First-principles data

r²SCAN with HSE06 band edges gives a H vacancy ($\mathrm{Vac_{H}}$) in BaZn$_{3}$V$_{2}$O$_{10}$H$_{2}$ in #166 (remark: further charges may be stable; By its imaginary polar vibration the perfect crystal would distort at 0 K, and these numbers are for the undistorted form) an ε(0/1-) − E$_{v}$ of 1.18 eV and an E$_{c}$ − ε(0/1-) of 3.47 eV.

r²SCAN+rVV10 gives ScLuS$_{2}$Cl$_{2}$ in #25 an electric field gradient (EFG) V$_{zz}$ at lutetium nuclei of -2.27 ×10²¹ V/m², an EFG asymmetry parameter η at the Lu site of 0.45, a size of the Lu NMR quadrupolar coupling C$_{Q}$ of 191 MHz, a maximum lutetium nuclear quadrupole resonance (NQR) frequency of 40.2 MHz, an electric field gradient (EFG) V$_{zz}$ at scandium nuclei of -1.08 ×10²¹ V/m² and an EFG asymmetry parameter η at the Sc site of 0.56.

DFT (r2SCAN) gives VTlK$_{2}$O$_{4}$ in #59 an atomic volume of 18.4 Å^3/atom.

hybrid DFT (HSE06) predicts that GeSn$_{4}$C in #8 has an electronic density of states near the Fermi level (within about 0.2 eV) of 0.099 states/eV per atom.